Within r2SCAN+rVV10, amorphous B54N46 at 2.151 g/cm³ (remark: a learned potential made the glass; this method failed its lab check; its conductivities tend to be low) is found to have a thermal conductivity at 600 K from Allen-Feldman theory of 2.18 W/m·K.

Within r2SCAN+rVV10, amorphous Te0.45Ge0.3Sb0.13As0.12 (remark: a learned potential made the glass; this method failed its lab check; its conductivities tend to be low) is found to have a thermal conductivity at 600 K from Allen-Feldman theory of 0.154 W/m·K.

amorphous Te0.48Ge0.31Se0.21 was studied in r2SCAN+rVV10 (remark: a learned potential made the glass; this method failed its lab check; its conductivities tend to be low), where its thermal conductivity at 100 K from Allen-Feldman theory equals 0.118 W/m·K, its thermal conductivity at 150 K from Allen-Feldman theory equals 0.122 W/m·K, its thermal conductivity at 200 K from Allen-Feldman theory equals 0.124 W/m·K, its thermal conductivity at 250 K from Allen-Feldman theory equals 0.125 W/m·K, its thermal conductivity at 400 K from Allen-Feldman theory equals 0.126 W/m·K and its thermal conductivity at 500 K from Allen-Feldman theory equals 0.126 W/m·K.

Within r2SCAN+rVV10, amorphous Ge0.44S0.23Sb0.21Se0.12 (remark: a learned potential made the glass; this method failed its lab check; its conductivities tend to be low) is found to have a thermal conductivity at 100 K from Allen-Feldman theory of 0.180 W/m·K, a thermal conductivity at 150 K from Allen-Feldman theory of 0.194 W/m·K, a thermal conductivity at 200 K from Allen-Feldman theory of 0.199 W/m·K, a thermal conductivity at 250 K from Allen-Feldman theory of 0.202 W/m·K, a thermal conductivity at 400 K from Allen-Feldman theory of 0.206 W/m·K and a thermal conductivity at 500 K from Allen-Feldman theory of 0.207 W/m·K.

amorphous Ge16Ag13Te71 was studied in r2SCAN+rVV10 (remark: a learned potential made the glass; this method failed its lab check; its conductivities tend to be low), where its thermal conductivity at 100 K from Allen-Feldman theory equals 0.144 W/m·K, its thermal conductivity at 150 K from Allen-Feldman theory equals 0.149 W/m·K, its thermal conductivity at 200 K from Allen-Feldman theory equals 0.151 W/m·K, its thermal conductivity at 250 K from Allen-Feldman theory equals 0.152 W/m·K, its thermal conductivity at 400 K from Allen-Feldman theory equals 0.153 W/m·K and its thermal conductivity at 500 K from Allen-Feldman theory equals 0.153 W/m·K.

Within r2SCAN+rVV10, amorphous silicon-carbon-nitrogen-hydrogen (55 at.% Si, 12 at.% C, 28 at.% N and 5 at.% H, mass density 2.424 g cm⁻³) (remark: a learned potential made the glass; this method failed its lab check; its conductivities tend to be low) is found to have a thermal conductivity at 600 K from Allen-Feldman theory of 1.03 W/m·K.

Within r2SCAN+rVV10, amorphous Al0.59Si0.26Zr0.15O1.71 (remark: a learned potential made the glass; this method failed its lab check; its conductivities tend to be low) is found to have a thermal conductivity at 600 K from Allen-Feldman theory of 1.35 W/m·K.

amorphous Zr0.78Ta0.22O2.11 was studied in r2SCAN+rVV10 (remark: a learned potential made the glass; this method failed its lab check; its conductivities tend to be low), where its thermal conductivity at 100 K from Allen-Feldman theory equals 0.466 W/m·K, its thermal conductivity at 150 K from Allen-Feldman theory equals 0.658 W/m·K, its thermal conductivity at 200 K from Allen-Feldman theory equals 0.797 W/m·K, its thermal conductivity at 250 K from Allen-Feldman theory equals 0.895 W/m·K, its thermal conductivity at 400 K from Allen-Feldman theory equals 1.05 W/m·K and its thermal conductivity at 500 K from Allen-Feldman theory equals 1.10 W/m·K.